Simulation summary

Calculations on Sc₆As₃SeS₂ (space group C2/m, No. 12) with r²SCAN yield a resistivity–mean free path product along the worst axis of 17.9 ×10⁻¹⁶ Ω m².

Calculations on Sc₃Ni₈Al (space group R3m, No. 160) with r²SCAN yield a resistivity–mean free path product along the worst axis of 17.3 ×10⁻¹⁶ Ω m².

With r²SCAN, we obtain for La2In2Ge (space group Cmcm) a resistivity–mean free path product along the worst axis of 77.3 ×10⁻¹⁶ Ω m² and a transport spin polarization of 20 %.

Calculations on Hf4TiIn (space group C2/m) with r²SCAN yield a resistivity–mean free path product along the worst axis of 22.9 ×10⁻¹⁶ Ω m² and a transport spin polarization of 12 %.

With r²SCAN, we obtain for V2FePt2 (space group C2/m) a resistivity–mean free path product along the worst axis of 14.5 ×10⁻¹⁶ Ω m² and a transport spin polarization of 8 %.

With r²SCAN, we obtain for Ti₂Ni₂Sb (space group P4/mbm, No. 127) a resistivity–mean free path product along the worst axis of 35.4 ×10⁻¹⁶ Ω m².

With r²SCAN, we obtain for Mg5In2Ga2 (space group Cmce) a resistivity–mean free path product along the worst axis of 21.5 ×10⁻¹⁶ Ω m².

Calculations on Sr₂MgPt₄Sb₃ (space group P4̄m2, No. 115) with r²SCAN yield a resistivity–mean free path product along the worst axis of 25.5 ×10⁻¹⁶ Ω m².

With r²SCAN, we obtain for HfZrAu (space group I4mm, No. 107) a resistivity–mean free path product along the worst axis of 27.2 ×10⁻¹⁶ Ω m².

Calculations on Y₃Cu₈In (space group R3m, No. 160) with r²SCAN yield a resistivity–mean free path product along the worst axis of 29.3 ×10⁻¹⁶ Ω m².

With r²SCAN, we obtain for Mg4In2Ga (space group Cmcm) a resistivity–mean free path product along the worst axis of 15.2 ×10⁻¹⁶ Ω m².

With r²SCAN, we obtain for NbV₄Cr₅ (space group P4/mmm, No. 123) a resistivity–mean free path product along the worst axis of 28.2 ×10⁻¹⁶ Ω m².

With r²SCAN, we obtain for Y₂RuZn₂ (space group C2/m, No. 12) a resistivity–mean free path product along the worst axis of 25.8 ×10⁻¹⁶ Ω m².

With r²SCAN, we obtain for CaCu₂Ge (space group P6₃/mmc, No. 194) a resistivity–mean free path product along the worst axis of 31.7 ×10⁻¹⁶ Ω m².

With r²SCAN, we obtain for HfZr₂Ni₂Pt₂As₄ (space group Pm, No. 6) a resistivity–mean free path product along the worst axis of 154 ×10⁻¹⁶ Ω m².

Calculations on La₃ZnSn₃ (space group C2/m, No. 12) with r²SCAN yield a resistivity–mean free path product along the worst axis of 79.0 ×10⁻¹⁶ Ω m² and a transport spin polarization of -9 %.

Calculations on Ba₃Au₄Sn₂ (space group C2/m, No. 12) with r²SCAN yield a resistivity–mean free path product along the worst axis of 75.5 ×10⁻¹⁶ Ω m² and a transport spin polarization of 4 %.

Calculations on Sr4Au2Bi5 (space group P2/m) with r2SCAN+rVV10 yield a resistivity–mean free path product along the worst axis of 44.8 ×10⁻¹⁶ Ω m².

Calculations on RhCu3Al6 (space group P3m1) with r²SCAN yield a resistivity–mean free path product along the worst axis of 54.0 ×10⁻¹⁶ Ω m².

With r²SCAN, we obtain for Ba₃Zn₂Ga₂ (space group C2/m, No. 12) a resistivity–mean free path product along the worst axis of 41.1 ×10⁻¹⁶ Ω m².

Calculations on Mn₂Zn₆Al (space group Fmmm, No. 69) with r²SCAN yield a resistivity–mean free path product along the worst axis of 14.9 ×10⁻¹⁶ Ω m².

Calculations on La₅CO₄ (space group I4/m, No. 87) with r²SCAN yield a resistivity–mean free path product along the worst axis of 15.1 ×10⁻¹⁶ Ω m².

Calculations on Pd₃Ag₄ (space group Immm, No. 71) with r²SCAN yield a resistivity–mean free path product along the worst axis of 18.4 ×10⁻¹⁶ Ω m².

With r²SCAN, we obtain for Sc₅NiGa₂ (space group Pbam, No. 55) a resistivity–mean free path product along the worst axis of 51.0 ×10⁻¹⁶ Ω m².